| crystal | symmetry | functional | result |
|---|---|---|---|
| Sc3ZrO | No. 8 | HSE06 | cell volume 385.6 Å³; number of atoms in the cell 20 |
| Ti2Ir2BiSb | No. 6 | r²SCAN | cell volume 477.1 Å³; number of atoms in the cell 24; volume per atom 19.88 Å³ |
| CaBi2Mg2Si3O12 | No. 142 | HSE06 | cell volume (160 atoms) 1837 Å³ |
| Rb2Pm2HfTe6 | No. 12 | r²SCAN+rVV10 | cell volume 860.0 Å³; number of atoms in the cell 22; volume per atom 39.09 Å³ |
| La4AsTe7 | No. 115 | r²SCAN | cell volume 376.7 Å³; number of atoms in the cell 12 |
| PdCuSn2 | No. 58 | WC | cell volume 155.2 Å³; number of formula units Z 2; volume per atom 19.40 Å³ |
| MgZrHg | No. 129 | PBEsol | cell volume (6 atoms) 126.2 Å³ |
| In6AsP5 | No. 157 | r²SCAN+rVV10 | cell volume 310.8 Å³; number of atoms in the cell 12 |
| NaAs | No. 19 | PET-OMat-S (machine-learned potential) | cell volume 398.6 Å³; number of atoms in the cell 16 |
| FeCoIr2 | I4/mmm | r²SCAN | cell volume (Z = 2) 103.6 Å³ |
| InAl2B2As5 | No. 160 | PBEsol | cell volume (hexagonal axes, Z = 3) 602.1 Å³; volume per atom 20.07 Å³ |
| B2S2O9 | No. 5 | rev-vdW-DF2 | cell volume (26 atoms) 278.2 Å³ |